Computed values

At the r2SCAN meta-GGA level, trigonal intermetallic Hf2Pd4ZnAl (P-3m1) shows a bulk modulus B of 163 GPa. At the r2SCAN with spin–orbit coupling level, conduction electrons in tetragonal Zn2GeS4 (I-42m) shows a Seebeck coefficient at 900 K and a carrier concentration of 1e+18 cm⁻³ of -705 μV/K, a Seebeck coefficient at 900 K and a carrier concentration of 1e+19 cm⁻³ of -507 μV/K, a Seebeck coefficient at 900 K and a carrier concentration of 1e+20 cm⁻³ of -316 μV/K and a Seebeck coefficient at 900 K and a carrier concentration of 1e+21 cm⁻³ of -148 μV/K. According to MACE-MPA-0 (machine-learned potential), TaTiSi2 (Pmc21) (2 + 2 superlattice) has a bulk modulus B of 165 GPa. At the PET-OMat-S (machine-learned potential) level, tetragonal intermetallic W2Ga (I4/mcm) shows a lowest Γ-point phonon frequency excluding acoustic modes (imaginary reported as negative) of 81.13 1/cm. According to WC, CaSrSeTe (R3m) has an elastic stiffness coefficient c13 of 31.57 GPa, an elastic stiffness coefficient c33 of 71.94 GPa, an elastic stiffness coefficient c44 of 36.95 GPa, a Poisson's ratio (Hill) of 0.244, a polycrystalline longitudinal sound velocity of 4.240 km s⁻¹ and a S-wave velocity of the polycrystalline material of 2.468 km s⁻¹. At the PBEsol+D3 level, orthorhombic silver aluminum boride AgAlB4 (Immm) shows a density of electronic states g(E) within roughly 0.2 eV on either side of the Fermi level of 0.181 states/eV per atom. According to r2SCAN+U, monoclinic calcium chromium oxide CaCr2O6 (C2/m) has a single-crystal elastic constant C46 of 23.0 GPa. According to SCAN+rVV10, PbHgS2 (Amm2) has a V/N of 24.3 Å³/atom. At the r2SCAN+rVV10 level, monoclinic barium lead uranium sulfide Ba2PbUS6 (C2/m) shows an energy above hull (E_hull) of 27 meV atom⁻¹, an atomisation energy per atom of 4.89 eV/atom, a mass per unit volume of 5.38 g cm⁻³ and a ΔHf (incl. SOC) of -1.679 eV/atom. At the LC-ωPBE level, MgVO2 (C2/m) (-1% uniaxial strain along [100]) shows a theoretical bandgap of 8.73 eV. At the r2SCAN+rVV10 level, hexagonal MoSeS (P-6m2) shows a V/N of 19.3 Å³/atom. According to r2SCAN meta-GGA, cubic aluminum fluoride AlF3 (Fd-3m) has a mass per unit volume of 2.49 g cm⁻³, an energy relative to the most stable decomposition products of 20 meV atom⁻¹ and an atomisation energy per atom of 5.41 eV/atom. In experiments on AlF3 (R-3c), the cohesive energy is 2067.5 kJ/mol, or 5.3571 eV per atom (298 K, standard enthalpy of atomisation). In experiments on AlF3 (trigonal, R-3c), the density is 3.1 g/cm³. According to HSE06 hybrid DFT, a Ni atom occupying a Mg lattice site (Ni_Mg) in monoclinic Mg2Cd2TeSe3 (C2) has an E(0/-) - E_VBM of 2.03 eV and an E_CBM - E(0/-) of 0.35 eV. At the r2SCAN meta-GGA level, tetragonal intermetallic ScNi2Zn (I4/mmm) shows a main component Vzz of the EFG tensor at Sc of -0.01 ×10²¹ V/m², a main component Vzz of the EFG tensor at Ni of -0.06 ×10²¹ V/m², a ηQ(Ni) of 0.00, a magnitude of the Ni quadrupole coupling constant of 0.216 MHz, a highest-frequency Ni NQR line of 0.108 MHz and a main component Vzz of the EFG tensor at Zn of -0.14 ×10²¹ V/m². According to GW (G0W0 from r2SCAN), MgAl2O4 spinel (Fd-3m) has a theoretical maximum gap around the Fermi energy of 8.161 eV and a theoretical HOMO-LUMO energy gap ΔEHL of 8.161 eV. According to r2SCAN meta-GGA, orthorhombic intermetallic Sc4MnAl3 (Pmmm) has a V/N of 19.3 Å³/atom. According to r2SCAN meta-GGA, the Ga–Mn exchange defect in tetragonal intermetallic MnGa3 (P42/mnm) (charge: 0) has a swap energy ΔE_swap for two nearby atoms of 1.74 eV. According to PET-OMAD-S (machine-learned potential), tetragonal ordered LuSe0.8S0.2 (I4/mmm) has a G_VRH of 25.31 GPa, a Young's modulus (Voigt–Reuss–Hill average) of 67.85 GPa, an elastic stiffness coefficient c11 of 106.7 GPa, an elastic stiffness coefficient c12 of 82.21 GPa, an elastic stiffness coefficient c13 of 38.74 GPa and an elastic stiffness coefficient c33 of 110.5 GPa. According to PET-OMAD-S+D3(BJ) (machine-learned potential), MgSiN2 (Cm) has a V/N of 10.5 Å³/atom. According to r2SCAN meta-GGA, tetragonal intermetallic Ti4WIr3 (I4/mmm) has an rms Fermi velocity of 0.41 ×10⁶ m/s, a ħω_ln of 14 meV, a root-mean-square phonon energy ħω_2 weighted by electron–phonon coupling of 19 meV, an EPC constant λ × second moment of the phonon energy ⟨ω²⟩ of 170 meV², an energy below which phonons contribute 50% of the EPC constant λ of 13 meV and a maximum phonon energy of 44 meV. At the r2SCAN+rVV10 shifted to the HSE06 gap level, monoclinic LiMnP2S6 (C2/c) shows a theoretical onset energy in excess of the band gap Eg of 0.07 eV, a photon energy hν at the 10 per micron onset of direct absorption of 2.41 eV, an α_direct at λ = 589 nm of 3.8 per μm and an ideal solar cell efficiency for a 0.5 μm thick absorber with direct absorption only of 19.4 %. According to r2SCAN+rVV10 with HSE06 band edges, H in an interstitial position (H_i) in tetragonal ordered Sr0.5Ca0.5Se (P4/nmm) (in the growth environment that most promotes this defect) has a midgap formation energy of 2.01 eV. According to r2SCAN meta-GGA, tetragonal strontium palladium copper germanide Sr2Pd3CuGe4 (P-4m2) has an ε2^inter(3 eV) of 11 and an ε2^inter(5 eV) of 6.3. According to PET-OMAD-S (machine-learned potential), orthorhombic zinc zirconium germanide Zn2ZrGe2 (Cmcm) (remark: without LO-TO splitting) has a top zone-centre optical mode of 239 1/cm.